Calculated properties

Formula, Symmetry, Functional, Result
tetragonal MoNi4Pt5, "P4/mmm, tetragonal", r2SCAN + SOC, MAE density 1.29 MJ/m³; magnetocrystalline energy 0.27 meV per magnetic atom
Ni2In-type MnFeGe, P63/mmc, r2SCAN + SOC, MAE density 0.67 MJ/m³; magnetocrystalline energy 0.082 meV per magnetic atom; magnetic anisotropy field H_K 0.99 T; κ (magnetic hardness) 0.54; theoretical limit of the magnetic energy product (BH)_max 571 kJ/m³; spin magnetization μ₀M 1.69 T
LaYMn4Ge4, P4/mmm, r2SCAN + SOC, MAE density 0.61 MJ/m³; magnetocrystalline energy 0.18 meV per magnetic atom
tetragonal Ti5Fe4Ir, "P4/mmm, tetragonal", r2SCAN + SOC, MAE density 0.55 MJ/m³; magnetocrystalline energy 0.12 meV per magnetic atom; spin magnetization μ₀M 0.16 T
tetragonal NbMnNi2, "P4/mmm, tetragonal", r2SCAN + SOC, MAE density -0.46 MJ/m³; spin magnetization μ₀M 0.42 T
NbCoRhCu, F-43m, r2SCAN + SOC, MAE density -0.62 MJ/m³; magnetocrystalline energy -0.21 meV per magnetic atom
tetragonal Rh2CrGa, "I4/mmm, tetragonal", r2SCAN + SOC, MAE density 0.90 MJ/m³; magnetocrystalline energy 0.30 meV per magnetic atom
Hf5MnCo6, Immm, r2SCAN + SOC, MAE density 0.081 MJ/m³; magnetocrystalline energy 0.013 meV per magnetic atom; spin magnetization μ₀M 0.58 T
Hf2Mn2In, Cmmm, r2SCAN + SOC, MAE density 4.10 MJ/m³; magnetocrystalline energy 1.2 meV per magnetic atom
trigonal KLiRuF6, "P312, trigonal", r2SCAN + SOC, MAE density -8.55 MJ/m³; magnetocrystalline energy -7.3 meV per magnetic atom; spin magnetization μ₀M 0.17 T
rhombohedral CoCrN2, "R3m, rhombohedral", r2SCAN + SOC, MAE density -1.00 MJ/m³; magnetocrystalline energy -0.13 meV per magnetic atom
triclinic Tl2InVCl6, "P-1, triclinic", r2SCAN + SOC, MAE density 0.0030 MJ/m³; magnetocrystalline energy 0.0051 meV per magnetic atom
hexagonal RbMnBr3, "P63cm, hexagonal", r2SCAN + SOC, MAE density -0.086 MJ/m³; magnetocrystalline energy -0.083 meV per magnetic atom
orthorhombic FeCo5, "Cmmm, orthorhombic", r2SCAN + SOC, MAE density 0.26 MJ/m³; magnetocrystalline energy 0.018 meV per magnetic atom; magnetic anisotropy field H_K 0.31 T; κ (magnetic hardness) 0.27; theoretical limit of the magnetic energy product (BH)_max 439 kJ/m³; spin magnetization μ₀M 2.10 T
tetragonal Sc2MnPt3Si4, "P-4m2, tetragonal", r2SCAN + SOC, MAE density 1.72 MJ/m³; magnetocrystalline energy 1.7 meV per magnetic atom
Ni5Cu2Zn2, P-1, r2SCAN + SOC, MAE density 0.25 MJ/m³; magnetocrystalline energy 0.040 meV per magnetic atom; spin magnetization μ₀M 0.17 T
orthorhombic CoIr5, "Cmmm, orthorhombic", r2SCAN + SOC, MAE density 3.18 MJ/m³; magnetocrystalline energy 1.6 meV per magnetic atom
V4MoRu3, Pmmm, r2SCAN + SOC, MAE density 0.020 MJ/m³; magnetocrystalline energy 0.0034 meV per magnetic atom; spin magnetization μ₀M 0.15 T
tetragonal HfZrFe2, "P4/mmm, tetragonal", r2SCAN + SOC, MAE density 1.67 MJ/m³
tetragonal TaV4Fe5, "P4/mmm, tetragonal", r2SCAN + SOC, MAE density -0.56 MJ/m³; spin magnetization μ₀M 0.43 T
orthorhombic Sr2Co5B4, "Fmmm, orthorhombic", r2SCAN + SOC, MAE density 0.028 MJ/m³; magnetocrystalline energy 0.0076 meV per magnetic atom
rhombohedral Fe4Co8Ga3Si, "R-3m, rhombohedral", r2SCAN + SOC, MAE density -0.041 MJ/m³; magnetocrystalline energy -0.0038 meV per magnetic atom; spin magnetization μ₀M 1.37 T
monoclinic Na3HfV2S6, "C2/m, monoclinic", r2SCAN + SOC, MAE density 0.080 MJ/m³; magnetocrystalline energy 0.056 meV per magnetic atom
BaLa2VO5, Immm, r2SCAN + SOC, MAE density 0.038 MJ/m³; magnetocrystalline energy 0.034 meV per magnetic atom